Simulation summary

According to r2SCAN+rVV10 with HSE06 band edges, Fm-3m Ir2P(111) on Fm-3m Be2C(111) (remark: this method failed a lab check: a barrier's change between two metals on one substrate) has an electron Schottky barrier of 1.51 eV and a hole Schottky barrier of 0.39 eV.
At the r2SCAN with hybrid band edges level, a-Ba₀.₈Zr₀.₂O₁.₂ on top of InGaAs₂ (remark: a learned potential made the glass; this method failed its lab check) shows a band offset CBM(insulator) − CBM(semiconductor) of 1.946 eV and a band offset VBM(semiconductor) − VBM(insulator) of 1.739 eV.
According to r2SCAN+rVV10 with HSE06 band edges, a C(0001) (P6₃/mmc)/SrCu₂O₂(101) (I4₁/amd) stack (remark: this method failed a lab check: a barrier's change between two metals on one substrate) has an electron Schottky barrier of 2.11 eV and a hole Schottky barrier of 0.988 eV.
At the r2SCAN+rVV10 with HSE06 band edges level, a ZrTe₃(001) (P2₁/m)/FeS₂(100) (Pa-3) stack (remark: this method failed a lab check: a barrier's change between two metals on one substrate) shows an electron Schottky barrier of 0.92 eV and a hole Schottky barrier of 1.31 eV.
According to r2SCAN+rVV10 with HSE06 band edges, a MoC(10-10) (P-6m2)/MgPSe₃(0001) (R-3) stack, coincidence cell 2 (remark: this method failed a lab check: a barrier's change between two metals on one substrate) has an electron Schottky barrier of 1.25 eV and a hole Schottky barrier of 1.75 eV.
At the r2SCAN with HSE06 band edges level, PdTe₂/Ge(001) (remark: this method failed its lab check) shows an electron Schottky barrier of 0.49 eV and a hole Schottky barrier of 0.17 eV.
According to r2SCAN+rVV10 with HSE06 band edges, an Ir(111) coating on YAlO₃(100) (orthorhombic perovskite type) has an electron Schottky barrier of 3.80 eV.
According to r2SCAN+rVV10 with HSE06 band edges, an Ir(111) coating on NaTaO₃(120) (orthorhombic perovskite type) has an electron Schottky barrier of 1.31 eV.